Simulation summary

Li4IrO5 in I4/m
functional: DFT-HSE06
theoretical E_g (direct): 1.89 eV

Ag3Ni in P4/mmm
functional: AM05
electronic DOS in a window of about ±0.2 eV centered on the Fermi energy: 0.601 states/eV per atom
average Fermi velocity: 5.020 10⁵ m/s

Si2CN4 in Aea2
functional: HSE06+BSE
binding energy E_bind of the lowest momentum-direct exciton: 1.514 eV
refractive index at λ = 589 nm from the Bethe–Salpeter equation: 1.900

CuGa2Se4 in P-42m
functional: DFT-r2SCAN
interband ε_2 at 3 eV: 2.2
interband ε_2 at 5 eV: 9.0

SrAg10Al2 in P4/nmm
functional: DFT-r2SCAN
bulk modulus: 86 GPa

2H-molybdenum(IV) selenide, H interstitial (H(i))
functional: r2SCAN+rVV10 with HSE06 band edges
remark: The perfect crystal gains by a distortion that a defect or a carrier set off in another calculation, so it is probably unstable at 0 K, and these numbers are for the undistorted form
number of unpaired electrons per defect of charge +1: 0.00
number of unpaired electrons per defect of charge 0: 1

Fe3TiN4 in R-3m
functional: OFR2
largest atom-resolved magnetic moment: 3.08 μB
magnetisation μ_0M: 0.00 T
unsigned degree of spin polarisation at E_F: 0.00 %
lowest energy among non-FM spin configurations, referenced to FM: -6 meV per magnetic atom

Pt4CoCuAl6 in I4/mmm, +0.5% biaxial strain in the (001) plane
functional: TASK
electronic DOS in a window of about ±0.4 eV centered on the Fermi energy: 0.307 states/eV per atom